Simulation summary

r2SCAN meta-GGA run on CsAuTe3 (C2/c, #15) finished: mean bond length at the Te site for 2-fold coordination = 2.746 Å